{"formula": "rhombohedral Cs3Ac3ThSe8", "sg": "R-3m", "xc": "r2SCAN+rVV10", "vibrational free energy at 50 K [meV per atom]": 17, "vibrational free energy at 100 K [meV per atom]": 8, "vibrational free energy at 200 K [meV per atom]": -23, "vibrational free energy at 298 K [meV per atom]": -66, "vibrational free energy at 600 K [meV per atom]": -242, "vibrational free energy at 1000 K [meV per atom]": -536}
{"formula": "ScCuAuGa", "sg": "F-43m", "xc": "r2SCAN", "3d orbital population per Sc atom (occupied states)": 2.0, "mean energy of the filled scandium 3d states measured from the Fermi level [eV]": -2.52, "3d orbital population per Cu atom (occupied states)": 9.7, "mean energy of the filled copper 3d states measured from the Fermi level [eV]": -3.14, "5d orbital population per Au atom (occupied states)": 9.5, "mean energy of the filled gold 5d states measured from the Fermi level [eV]": -5.51}
{"formula": "Ba5O4", "sg": "I4/m", "xc": "r2SCAN+rVV10", "remark": "metallic, and in good metals electrons carry most of the heat", "ratio of bulk to shear moduli (K/G)": 1.75, "longitudinal acoustic velocity [km/s]": 3.98, "transverse sound velocity [km/s]": 2.27, "average elastic wave velocity vm [km/s]": 2.52, "ΘD [K]": 260, "minimum lattice thermal conductivity [W m⁻¹ K⁻¹]": 0.57}
{"formula": "tetragonal SrAuIn3", "sg": "I4mm", "xc": "r2SCAN", "distance between the nearest gold and indium atoms [Å]": 2.69, "distance between the nearest strontium and gold atoms [Å]": 3.51}
{"formula": "tetragonal Sr2CrPt3As4", "sg": "P-4m2", "xc": "r2SCAN", "resistivity–mean free path product along the worst axis [×10⁻¹⁶ Ω m²]": 65.4}
{"formula": "Ba3Sr3Sb2P4", "sg": "P-62m", "xc": "r2SCAN+rVV10", "average Bader volume of Ba [Å3]": 30.8, "average Bader volume of Sr [Å3]": 21.0, "average Bader volume of Sb [Å3]": 49.0, "average Bader volume of P [Å3]": 37.4}
{"formula": "1L-WTeSe/1L-MoS2", "xc": "HSE06 with r2SCAN's spin-orbit shift", "calculated Eg(bottom layer) [eV]": 2.07, "calculated Eg(top layer) [eV]": 1.49}
{"formula": "InSiAsO6", "sg": "P2/m", "case": "temperature: 300", "xc": "r2SCAN", "c-axis κ_lat at 300 K from first-principles Boltzmann transport (r²SCAN) [W m⁻¹ K⁻¹]": 17.47}
{"formula": "MnAlCrO4", "sg": "Imma", "xc": "r2SCAN+U shifted to the HSE06 gap", "refractive index in the long-wavelength limit": 1.96, "ion-clamped dielectric constant": 3.84, "index of refraction at 589 nm": 2.00, "Δn (long-wavelength limit)": 0.042, "optical anisotropy Δn (589 nm)": 0.046, "V-number": 33}
{"formula": "I41/amd MoB(001) on I41/amd ZrSiO4(110)", "xc": "r2SCAN+rVV10", "remark": "this method failed a lab check: work of separation", "ideal work of separation [J m-2]": 1.02}
{"formula": "tetragonal CaRhNiSi2", "sg": "I-4m2", "case": "+1.2% uniaxial strain along [110]", "xc": "HSE06", "remark": "without LO-TO splitting", "highest Γ-point phonon frequency [cm⁻¹]": 372}
{"formula": "Rb2K3WO6", "sg": "C2/m", "xc": "r2SCAN", "net spin moment [μB per atom]": 0.08}
{"formula": "Pd2Si on InAlP2(110)", "xc": "r2SCAN with HSE06 band edges", "remark": "this method failed a lab check: a barrier's change between two contacts on one III–V crystal; this method failed a lab check: a barrier's change between two nitrides or other such compounds on Si or Ge", "Schottky barrier to the conduction band [eV]": 1.15}
{"formula": "hexagonal SmPd2Ga3", "sg": "P6/mmm", "xc": "r2SCAN with the coupling to phonons", "γ (r2SCAN, with SOC correction if any) [mJ/(mol K²)]": 7.40}
{"formula": "ScNbNi14", "sg": "P4/mmm", "xc": "r2SCAN", "resistivity–mean free path product along the worst axis [×10⁻¹⁶ Ω m²]": 22.2, "spin polarization P of the electric current [%]": 44}
{"formula": "tetragonal Nb2Mo", "sg": "I4/mmm", "case": "(110) surface", "xc": "r2SCAN", "vacuum work function [eV]": 4.49}